- Ta₂Cr₃Co intermetallic (No. 166): r²SCAN volume scaling exponent of the magnetic moment 2.95, B 232 GPa
- Hf₂Fe₃Sn intermetallic (No. 194): r²SCAN volume scaling exponent of the magnetic moment 1.42, B 132 GPa
- Sc₂Ni₃PtSi₄ (scandium nickel platinum silicide) (No. 115): r²SCAN volume scaling exponent of the magnetic moment 2.27
- Sr₂FePdO₆ (strontium iron palladium oxide) (No. 148): r2SCAN+U volume scaling exponent of the magnetic moment 0.49, B 156 GPa
- La₅Ga₂Te₂ (lanthanum gallium telluride) (No. 64): r2SCAN+rVV10 volume scaling exponent of the magnetic moment 1.16, B 51.9 GPa
- Ti4NiSi (P4/mcc): r²SCAN volume scaling exponent of the magnetic moment 4.50
- Zr2FeIr9 (P4/mmm): r²SCAN volume scaling exponent of the magnetic moment 0.74, B 294 GPa
- La₂Y₃ intermetallic (No. 166): r²SCAN volume scaling exponent of the magnetic moment 1.48, B 31.6 GPa
- Hf₃Co₈Ni intermetallic (No. 160): r²SCAN volume scaling exponent of the magnetic moment 1.13, B 180 GPa
- ordered Ba₀.₃Ca₀.₇ (No. 12): r²SCAN volume scaling exponent of the magnetic moment 0.14, B 13.4 GPa
- Ca2RuO4 (Cmce): r²SCAN volume scaling exponent of the magnetic moment 0.04, B 157 GPa
- PdCr₂Se₄ (palladium chromium selenide) (No. 227): r²SCAN volume scaling exponent of the magnetic moment 0.67, B 81.4 GPa